According to PBE, MgMnGe4 (I4/mcm) has a total magnetic moment of 0.40 μB per formula unit.